Calculated properties

DFT (r2SCAN) run on monoclinic K₂Ag₂US₄ [C2/m, No. 12] finished: average QTAIM atomic volume of K = 20.8 Å³, average QTAIM atomic volume of Ag = 19.3 Å³, average QTAIM atomic volume of U = 19.8 Å³, average QTAIM atomic volume of S = 29.5 Å³
DFT (r2SCAN) run on monoclinic Dy₃Sc₂S₇ [C2/m, No. 12] finished: average QTAIM atomic volume of Dy = 15.5 Å³, average QTAIM atomic volume of Sc = 10.4 Å³, average QTAIM atomic volume of S = 26.6 Å³
r2SCAN+U run on trigonal AlCrUO₆ [P-31c, No. 163] finished: average QTAIM atomic volume of Al = 3.2 Å³, average QTAIM atomic volume of Cr = 7.4 Å³, average QTAIM atomic volume of U = 14.1 Å³, average QTAIM atomic volume of O = 12.1 Å³
DFT (r2SCAN) run on tetragonal La₄YN₅ [I4, No. 79] finished: average QTAIM atomic volume of La = 19.9 Å³, average QTAIM atomic volume of Y = 14.3 Å³, average QTAIM atomic volume of N = 17.2 Å³
DFT (r2SCAN) run on orthorhombic La₂YPd₂AgIn₃ [Amm2, No. 38] finished: average QTAIM atomic volume of La = 22.7 Å³, average QTAIM atomic volume of Y = 17.0 Å³, average QTAIM atomic volume of Pd = 26.6 Å³, average QTAIM atomic volume of Ag = 22.9 Å³, average QTAIM atomic volume of In = 25.6 Å³
DFT (r2SCAN) run on monoclinic Hf₄Nb₂Ga₃C₃ [C2/c, No. 15] finished: average QTAIM atomic volume of Hf = 13.5 Å³, average QTAIM atomic volume of Nb = 14.0 Å³, average QTAIM atomic volume of Ga = 21.9 Å³, average QTAIM atomic volume of C = 12.8 Å³
DFT (r2SCAN) run on ScZrTaO6 [P42nm] finished: average QTAIM atomic volume of Sc = 8.4 Å³, average QTAIM atomic volume of Zr = 10.1 Å³, average QTAIM atomic volume of Ta = 9.0 Å³, average QTAIM atomic volume of O = 13.7 Å³
r2SCAN+rVV10 run on orthorhombic La₂SiAs [Cmcm, No. 63] finished: average QTAIM atomic volume of La = 24.4 Å³, average QTAIM atomic volume of Si = 28.7 Å³, average QTAIM atomic volume of As = 34.8 Å³